Q: What does r2SCAN give for Lu(SeO$_{3}$)Cl (space group Pnma)?
A: The vibrational entropy (50 K) is 18.6 J/(mol K), the vibrational entropy (100 K) is 54.0 J/(mol K), the vibrational entropy (200 K) is 113.4 J/(mol K), the vibrational entropy (298 K) is 158.4 J/(mol K), the vibrational entropy (600 K) is 250.2 J/(mol K) and the vibrational entropy (1000 K) is 323.4 J/(mol K).

Task: estimate the r2SCAN result for CuIn2AsS2 (space group I-4m2).
Answer: vibrational entropy (50 K) 35.4 J/(mol K), vibrational entropy (100 K) 84.6 J/(mol K), vibrational entropy (200 K) 163.2 J/(mol K), vibrational entropy (298 K) 217.2 J/(mol K), vibrational entropy (600 K) 318.0 J/(mol K) and vibrational entropy (1000 K) 393.6 J/(mol K)

Q: What does r2SCAN give for NaZr$_{2}$(AsO$_{4}$)$_{3}$ (sodium zirconium arsenate) (space group R-3c)?
A: The vibrational entropy (50 K) is 34 J/(mol K), the vibrational entropy (100 K) is 108 J/(mol K), the vibrational entropy (200 K) is 257 J/(mol K), the vibrational entropy (298 K) is 376 J/(mol K), the vibrational entropy (600 K) is 637 J/(mol K) and the vibrational entropy (1000 K) is 851 J/(mol K).

Task: estimate the r2SCAN result for KNaNdNbO5 (space group P4/nmm).
Answer: vibrational entropy (50 K) 18.9 J/(mol K), vibrational entropy (100 K) 62.1 J/(mol K), vibrational entropy (200 K) 145.8 J/(mol K), vibrational entropy (298 K) 212.4 J/(mol K), vibrational entropy (600 K) 351.9 J/(mol K) and vibrational entropy (1000 K) 461.7 J/(mol K)

Q: What does r²SCAN+rVV10 give for Rb2NaRhCl6 (space group P-3m1)?
A: The vibrational entropy (50 K) is 61 J/(mol K), the vibrational entropy (100 K) is 148 J/(mol K), the vibrational entropy (200 K) is 283 J/(mol K), the vibrational entropy (298 K) is 374 J/(mol K), the vibrational entropy (600 K) is 542 J/(mol K) and the vibrational entropy (1000 K) is 668 J/(mol K).

Task: estimate the r2SCAN result for WCo$_{3}$ (space group Pmmn).
Answer: vibrational entropy (50 K) 6.4 J/(mol K), vibrational entropy (100 K) 30.0 J/(mol K), vibrational entropy (200 K) 78.4 J/(mol K), vibrational entropy (298 K) 113.6 J/(mol K), vibrational entropy (600 K) 180.4 J/(mol K) and vibrational entropy (1000 K) 230.4 J/(mol K)

Task: estimate the r²SCAN+U result for NiIrTeO$_{6}$ (space group P-31c).
Answer: vibrational entropy (50 K) 9.0 J/(mol K), vibrational entropy (100 K) 36.9 J/(mol K), vibrational entropy (200 K) 101.7 J/(mol K), vibrational entropy (298 K) 161.1 J/(mol K), vibrational entropy (600 K) 294.3 J/(mol K) and vibrational entropy (1000 K) 403.2 J/(mol K)

Q: What does r2SCAN give for wurtzite-derived Zn$_{3}$MoN$_{4}$?
A: The vibrational entropy (50 K) is 9.6 J/(mol K), the vibrational entropy (100 K) is 41.6 J/(mol K), the vibrational entropy (200 K) is 105.6 J/(mol K), the vibrational entropy (298 K) is 160.0 J/(mol K), the vibrational entropy (600 K) is 277.6 J/(mol K) and the vibrational entropy (1000 K) is 374.4 J/(mol K).

Q: What does r2SCAN give for KYbSiS$_{4}$ (space group P2$_{1}$)?
A: The vibrational entropy (50 K) is 28.0 J/(mol K), the vibrational entropy (100 K) is 79.1 J/(mol K), the vibrational entropy (200 K) is 162.4 J/(mol K), the vibrational entropy (298 K) is 221.2 J/(mol K), the vibrational entropy (600 K) is 335.3 J/(mol K) and the vibrational entropy (1000 K) is 422.8 J/(mol K).

Q: What does r²SCAN+rVV10 give for Tl$_{6}$SBr$_{4}$ (space group P4/mnc)?
A: The vibrational entropy (50 K) is 183 J/(mol K), the vibrational entropy (100 K) is 340 J/(mol K), the vibrational entropy (200 K) is 520 J/(mol K), the vibrational entropy (298 K) is 627 J/(mol K), the vibrational entropy (600 K) is 817 J/(mol K) and the vibrational entropy (1000 K) is 958 J/(mol K).
Experimentally, it has a standard entropy of 644 J/(mol K) (298 K, EMF).

Task: estimate the r2SCAN result for LiGdSe$_{2}$ (space group R-3m).
Answer: vibrational entropy (50 K) 18.4 J/(mol K), vibrational entropy (100 K) 56.8 J/(mol K), vibrational entropy (200 K) 114.8 J/(mol K), vibrational entropy (298 K) 152.4 J/(mol K), vibrational entropy (600 K) 220.8 J/(mol K) and vibrational entropy (1000 K) 271.2 J/(mol K)

Q: What does r²SCAN+U give for PbMnO(BO$_{3}$) (space group Pnma)?
A: The vibrational entropy (50 K) is 15.4 J/(mol K), the vibrational entropy (100 K) is 43.4 J/(mol K), the vibrational entropy (200 K) is 95.9 J/(mol K), the vibrational entropy (298 K) is 139.3 J/(mol K), the vibrational entropy (600 K) is 235.9 J/(mol K) and the vibrational entropy (1000 K) is 318.5 J/(mol K).

Q: What does r2SCAN give for high-temperature yttrium borohydride (Y(BH4)3)?
A: The vibrational entropy (50 K) is 8 J/(mol K), the vibrational entropy (100 K) is 34 J/(mol K), the vibrational entropy (200 K) is 90 J/(mol K), the vibrational entropy (298 K) is 141 J/(mol K), the vibrational entropy (600 K) is 275 J/(mol K) and the vibrational entropy (1000 K) is 414 J/(mol K).

Task: estimate the r²SCAN+U result for Gd2W2O7 (space group I41/a).
Answer: vibrational entropy (50 K) 21 J/(mol K), vibrational entropy (100 K) 68 J/(mol K), vibrational entropy (200 K) 164 J/(mol K), vibrational entropy (298 K) 243 J/(mol K), vibrational entropy (600 K) 411 J/(mol K) and vibrational entropy (1000 K) 546 J/(mol K)

Task: estimate the r²SCAN+rVV10 result for Am$_{4}$OBr$_{6}$ (space group P6$_{3}$mc).
Answer: vibrational entropy (50 K) 110 J/(mol K), vibrational entropy (100 K) 242 J/(mol K), vibrational entropy (200 K) 408 J/(mol K), vibrational entropy (298 K) 513 J/(mol K), vibrational entropy (600 K) 701 J/(mol K) and vibrational entropy (1000 K) 840 J/(mol K)

Task: estimate the r²SCAN+rVV10 result for BaLa$_{2}$S$_{4}$ (space group I-42d).
Answer: vibrational entropy (50 K) 25.2 J/(mol K), vibrational entropy (100 K) 81.9 J/(mol K), vibrational entropy (200 K) 175.0 J/(mol K), vibrational entropy (298 K) 238.7 J/(mol K), vibrational entropy (600 K) 357.0 J/(mol K) and vibrational entropy (1000 K) 445.2 J/(mol K)

Task: estimate the r²SCAN+rVV10 result for CdInSbSe (space group R3m).
Answer: vibrational entropy (50 K) 36.8 J/(mol K), vibrational entropy (100 K) 79.6 J/(mol K), vibrational entropy (200 K) 139.2 J/(mol K), vibrational entropy (298 K) 176.8 J/(mol K), vibrational entropy (600 K) 245.6 J/(mol K) and vibrational entropy (1000 K) 296.0 J/(mol K)

Q: What does r2SCAN give for Si$_{3}$C (space group P-4m2)?
A: The vibrational entropy (50 K) is 1.6 J/(mol K), the vibrational entropy (100 K) is 9.6 J/(mol K), the vibrational entropy (200 K) is 33.6 J/(mol K), the vibrational entropy (298 K) is 58.0 J/(mol K), the vibrational entropy (600 K) is 115.6 J/(mol K) and the vibrational entropy (1000 K) is 163.6 J/(mol K).

Task: estimate the r²SCAN+rVV10 result for Na$_{3}$Sr$_{3}$GaP$_{4}$ (space group P6$_{3}$mc).
Answer: vibrational entropy (50 K) 37 J/(mol K), vibrational entropy (100 K) 126 J/(mol K), vibrational entropy (200 K) 274 J/(mol K), vibrational entropy (298 K) 373 J/(mol K), vibrational entropy (600 K) 559 J/(mol K) and vibrational entropy (1000 K) 697 J/(mol K)

Q: What does r²SCAN+U give for BaFeF$_{4}$ (space group Cmc2$_{1}$)?
A: The vibrational entropy (50 K) is 19.2 J/(mol K), the vibrational entropy (100 K) is 57.6 J/(mol K), the vibrational entropy (200 K) is 127.8 J/(mol K), the vibrational entropy (298 K) is 178.8 J/(mol K), the vibrational entropy (600 K) is 277.2 J/(mol K) and the vibrational entropy (1000 K) is 352.2 J/(mol K).

Q: What does r2SCAN give for NiTi$_{3}$S$_{6}$ (space group R-3)?
A: The vibrational entropy (50 K) is 14 J/(mol K), the vibrational entropy (100 K) is 62 J/(mol K), the vibrational entropy (200 K) is 171 J/(mol K), the vibrational entropy (298 K) is 255 J/(mol K), the vibrational entropy (600 K) is 419 J/(mol K) and the vibrational entropy (1000 K) is 544 J/(mol K).

Task: estimate the r2SCAN result for NaZnAs (space group P4/nmm).
Answer: vibrational entropy (50 K) 12.0 J/(mol K), vibrational entropy (100 K) 39.6 J/(mol K), vibrational entropy (200 K) 82.8 J/(mol K), vibrational entropy (298 K) 110.7 J/(mol K), vibrational entropy (600 K) 162.0 J/(mol K) and vibrational entropy (1000 K) 199.8 J/(mol K)

Task: estimate the r²SCAN+U result for Ni$_{2}$PdF$_{6}$ (space group P4$_{2}$/mnm).
Answer: vibrational entropy (50 K) 12.6 J/(mol K), vibrational entropy (100 K) 53.1 J/(mol K), vibrational entropy (200 K) 140.4 J/(mol K), vibrational entropy (298 K) 211.5 J/(mol K), vibrational entropy (600 K) 354.6 J/(mol K) and vibrational entropy (1000 K) 466.2 J/(mol K)

Q: What does r2SCAN give for wurtzite ZnSe (space group P63mc)?
A: The vibrational entropy (50 K) is 9.2 J/(mol K), the vibrational entropy (100 K) is 26.4 J/(mol K), the vibrational entropy (200 K) is 53.8 J/(mol K), the vibrational entropy (298 K) is 72.2 J/(mol K), the vibrational entropy (600 K) is 106.0 J/(mol K) and the vibrational entropy (1000 K) is 131.4 J/(mol K).
In the lab, ZnSe (F-43m) shows a standard entropy of 16.8 cal/(mol K) (298 K).